Simulation summary

1. amorphous SiO2/largely crystalline HfO2 with a mixed oxide layer of 75% Y and 25% Mo: r2SCAN with HSE06's opening (remark: a learned potential made the glass) theoretical slab Eg 3.554 eV
2. amorphous SiO2/largely crystalline HfO2 with a mixed oxide layer of 75% In and 25% Lu: r2SCAN with HSE06's opening (remark: a learned potential made the glass) theoretical slab Eg 4.009 eV
3. amorphous SiO2/largely crystalline HfO2 with a mixed oxide layer of 75% Zr and 25% Nb: r2SCAN with HSE06's opening (remark: a learned potential made the glass) theoretical slab Eg 4.557 eV